DFT results

Calculations on VWCr2 (P4/mmm, No. 123) with r2SCAN yield a density of 10.6 g/cm³.
With r2SCAN, we obtain for PaBi (R-3m, No. 166) a density of 11.35 g/cm³, an energy relative to the most stable decomposition products of 35 meV atom⁻¹, a cohesive energy of the solid of 4.54 eV atom⁻¹ and a D(E_F) of 0.23 per eV per atom.
With r2SCAN, we obtain for VPd7 (I4/mmm, No. 139) a density of 11.2 g/cm³.
With r2SCAN+rVV10, we obtain for Hg10GeTcSe4S8 (P1, No. 1) a density of 7.39 g/cm³, an energy relative to the most stable decomposition products of 195 meV atom⁻¹ and a cohesive energy of the solid of 2.34 eV atom⁻¹.
Calculations on LiMn2H4 (Fd-3m, No. 227) with r2SCAN yield a density of 3.69 g/cm³, an energy relative to the most stable decomposition products of 40 meV atom⁻¹, a cohesive energy of the solid of 2.62 eV atom⁻¹ and a D(E_F) of 0.27 per eV per atom.
Calculations on Ta2Ge (Pnma) with r2SCAN yield a density of 14.28 g/cm³, an energy relative to the most stable decomposition products of 6 meV atom⁻¹, a cohesive energy of the solid of 6.93 eV atom⁻¹ and a D(E_F) of 0.33 per eV per atom.
Calculations on YZr2 (P6/mmm, No. 191) with r2SCAN yield a density of 5.84 g/cm³, an energy relative to the most stable decomposition products of 91 meV atom⁻¹, a cohesive energy of the solid of 5.08 eV atom⁻¹ and a D(E_F) of 0.91 per eV per atom.
With r2SCAN, we obtain for In2BPSb2 (I-4m2, No. 119) a density of 5.492 g/cm³, a mean nearest-neighbour distance of 2.474 Å, an a of 4.119 Å, a lattice constant c of 18.36 Å and an average B-site bond length (4 nearest neighbors) of 2.402 Å.
Calculations on TiNbTe4 (P2/c, No. 13) with r2SCAN+rVV10 yield a density of 6.54 g/cm³, an energy relative to the most stable decomposition products of 25 meV atom⁻¹, a cohesive energy of the solid of 4.25 eV atom⁻¹ and a D(E_F) of 0.43 per eV per atom.
With r2SCAN, we obtain for amorphous Fe-B-Ni (28 at.% B and 12 at.% Ni, balance Fe) (remark: a learned potential made the glass) a density of 7.339 g/cm³, an average coordination number of 11.925, a mean bond length of 2.407 Å and a formation energy per atom of -0.027 eV atom⁻¹.
With r2SCAN, we obtain for Ir19Al16Si26 (C2) a density of 8.70 g/cm³, a cohesive energy of the solid of 5.79 eV atom⁻¹ and a D(E_F) of 0.25 per eV per atom.
Calculations on amorphous Co59B24Ga17 with r2SCAN (remark: a learned potential made the glass) yield a density of 8.044 g/cm³, an average coordination number of 11.81, a mean bond length of 2.415 Å and a formation energy per atom of -0.020 eV atom⁻¹.
Calculations on LaYSb2Se6 (P21/c, No. 14) with r2SCAN yield a density of 5.62 g/cm³, an energy relative to the most stable decomposition products of 52 meV atom⁻¹ and a cohesive energy of the solid of 4.06 eV atom⁻¹.
Calculations on amorphous Ca7La3 with r2SCAN (remark: a learned potential made the glass; some cells are partly ordered) yield a density of 2.78 g/cm³.
With r2SCAN, we obtain for Ag2ICl2 (Immm) a density of 5.02 g/cm³, a cohesive energy of the solid of 2.41 eV atom⁻¹ and a D(E_F) of 0.37 per eV per atom.
Calculations on VMo (Pm-3m, No. 221) (periodic 1/1 multilayer) with r2SCAN yield a density of 8.546 g/cm³, a mean nearest-neighbour distance of 2.647 Å, an a of 3.056 Å, a mean bond length at the Mo site for 8-fold coordination of 2.647 Å and a mean bond length at the V site for 8-fold coordination of 2.647 Å.
Calculations on MgHg2ZnTe4 (I-4, No. 82) with PBEsol yield a density of 6.398 g/cm³, a mean nearest-neighbour distance of 2.701 Å, an a of 6.369 Å, a lattice constant c of 12.81 Å and an average Mg-site bond length (4 nearest neighbors) of 2.782 Å.
With r2SCAN+U, we obtain for double perovskite barium manganese tungstate (Fm-3m, No. 225) a density of 7.28 g/cm³ and an energy relative to the most stable decomposition products of -59 meV atom⁻¹.
With r2SCAN+rVV10, we obtain for LiGeSbSe3 (Pmn21) a density of 5.31 g/cm³, an energy relative to the most stable decomposition products of 39 meV atom⁻¹ and a cohesive energy of the solid of 3.29 eV atom⁻¹.
With r2SCAN, we obtain for Ti3Mn2Pd (P4/mmm) a density of 7.209 g/cm³, a mean nearest-neighbour distance of 2.564 Å, an a of 3.010 Å, a lattice constant c of 9.149 Å and a mean radius of the first coordination shell around the titanium site of 2.761 Å.
With r2SCAN, we obtain for CdTi3N2 (P63/mmc, No. 194) a density of 6.20 g/cm³, an energy relative to the most stable decomposition products of 20 meV atom⁻¹, a cohesive energy of the solid of 5.50 eV atom⁻¹ and a D(E_F) of 0.29 per eV per atom.
With r2SCAN, we obtain for hexagonal La2Co7 a density of 8.27 g/cm³.
With r2SCAN, we obtain for Zr2Fe2Ni5 (C2/m) a density of 8.28 g/cm³, an energy relative to the most stable decomposition products of 57 meV atom⁻¹, a cohesive energy of the solid of 5.18 eV atom⁻¹ and a D(E_F) of 0.72 per eV per atom.
With r2SCAN, we obtain for CoMnO2 (Pmn21, No. 31) a density of 4.75 g/cm³, an energy relative to the most stable decomposition products of 156 meV atom⁻¹ and a cohesive energy of the solid of 4.87 eV atom⁻¹.
With r2SCAN, we obtain for antifluorite diberyllium carbide a density of 2.46 g/cm³, an energy relative to the most stable decomposition products of -273 meV atom⁻¹ and a cohesive energy of the solid of 5.35 eV atom⁻¹. Experimentally, Be2C (Fm-3m) has a density of 2.4 g/cm³ and a cohesive energy of 5.12 eV per atom (cubic, atomization energy from thermochemical data at 298 K).
Calculations on TlMgHgNbO6 (R3, No. 146) with r2SCAN yield a density of 8.38 g/cm³, an energy relative to the most stable decomposition products of 75 meV atom⁻¹ and a cohesive energy of the solid of 4.61 eV atom⁻¹.
With r2SCAN+U, we obtain for TiGeMoO6 (P-421m, No. 113) a density of 5.52 g/cm³, an energy relative to the most stable decomposition products of 30 meV atom⁻¹ and a D(E_F) of 0.02 per eV per atom.
With r2SCAN, we obtain for YPt4Cu6Au2 (Immm, No. 71) a density of 14.27 g/cm³, an energy relative to the most stable decomposition products of 48 meV atom⁻¹, a cohesive energy of the solid of 4.73 eV atom⁻¹ and a D(E_F) of 0.36 per eV per atom.
Calculations on amorphous Al-B-O (cation ratio Al:B = 60:40) with r2SCAN+rVV10 (remark: a learned potential made the glass) yield a density of 2.67 g/cm³.
With r2SCAN, we obtain for Zr2TiO6 (C2/c, No. 15) a density of 5.55 g/cm³, an energy relative to the most stable decomposition products of 26 meV atom⁻¹ and a cohesive energy of the solid of 7.26 eV atom⁻¹.
With r2SCAN+rVV10, we obtain for CaCu2S2 (P-3m1, No. 164) a density of 4.55 g/cm³, an energy relative to the most stable decomposition products of 16 meV atom⁻¹ and a cohesive energy of the solid of 4.44 eV atom⁻¹.
Calculations on Sn4Sb2Te (R-3m) with r2SCAN+rVV10 yield a density of 6.74 g/cm³, an energy relative to the most stable decomposition products of 16 meV atom⁻¹, a cohesive energy of the solid of 3.21 eV atom⁻¹ and a D(E_F) of 0.20 per eV per atom.